DFT results

crystal, space group, system, method, remark, result
ScPtAg2, "P4/mmm, #123", -, DFT (r2SCAN), -, second-order elastic constant C13 99.50 GPa; second-order elastic constant C33 138.1 GPa; second-order elastic constant C44 24.74 GPa; νH 0.401; polycrystalline P-wave velocity 3.820 km s⁻¹; shear sound speed (polycrystalline) 1.551 km s⁻¹
C10H12N2, "Cc, #9", -, r2SCAN+D3(BJ), -, frequency of the lowest Γ-point optical mode (negative values denote imaginary frequencies) 20.75 cm⁻¹
Cr2RuSb6, "P21/c, #14", -, r2SCAN+rVV10, -, net magnetic moment μ 0.00 μ_B/atom
amorphous 67.9HfO2·21.2La2O3·10.9SiO2, -, -, r2SCAN+rVV10, a learned potential made the glass, average Born effective charge of Hf 4.85 e; average Born effective charge of La 4.20 e; average Born effective charge of O -2.46 e; average Born effective charge of Si 3.40 e
Ca3Zn3Te2O12, "Ia-3d, #230", hydrogen interstitial, r2SCAN with HSE06 band edges, -, number of unpaired electrons in the +1 charge state 0.00; number of unpaired electrons in the 0 charge state 1; number of unpaired electrons in the -1 charge state 0.00
amorphous Ge62Nb26Hf12 oxide, -, -, DFT (r2SCAN), a learned potential made the glass, total dielectric constant (electronic + ionic) 10.616
Ga2AlN2As, "Imm2, #44", -, DFT-PBEsol, -, compression modulus 128 GPa
chalcopyrite ZnSiP2, "I-42d, #122", -, DFT (r2SCAN), -, valence-band separation Ev1 − Ev2 0.06 eV
V6AlZn, "Amm2, #38", -, r2SCAN+rVV10, doubtful: it includes the strain energy of another functional's geometry, heat of formation -0.09 eV per atom
Ca4Al15 (0001) surface, "R-3m, #166", alternative termination, DFT (r2SCAN), -, surface energy σ 0.58 J m-2
Sc5Pd2Bi, "I4/mcm, #140", -, DFT (r2SCAN), -, shear modulus G 22.1 GPa; Young's modulus 60.6 GPa; Poisson's coefficient ν 0.37; calculated density 6.23 g/cc; bulk modulus under hydrostatic loading 80.6 GPa; universal anisotropy factor AU 2.8
Li2NiCoF6, "R3, #146", -, r2SCAN+U, -, minimum lithium–fluorine bond distance d_min 1.91 Å; minimum nickel–fluorine bond distance d_min 2.00 Å; minimum cobalt–fluorine bond distance d_min 2.01 Å
AgAuTeSe3, "P21/m, #11", holes, HSE06 + SOC, -, absolute Seebeck coefficient S(T = 600 K) at doping level N = 1e+18 cm⁻³ 127 μV/K; absolute Seebeck coefficient S(T = 600 K) at doping level N = 1e+19 cm⁻³ 290 μV/K; absolute Seebeck coefficient S(T = 600 K) at doping level N = 1e+20 cm⁻³ 139 μV/K; absolute Seebeck coefficient S(T = 600 K) at doping level N = 1e+21 cm⁻³ 52 μV/K
DyCo2Ge2, "I4/mmm, #139", -, DFT (r2SCAN), 4f levels left out, calculated band gap 0.00 eV
KAc3Te4, "P63/mmc, #194", -, r2SCAN+rVV10, -, net magnetic moment μ 0.00 μ_B/atom
CaHfWO6, "P-31c, #163", T = 600 K, DFT (r2SCAN), -, 100 × F_cubic/F_harmonic at classical thermal displacements 20; percentage contribution of four-phonon processes to the scattering of heat-carrying phonons 13; wave-like tunneling share of κL in percent 26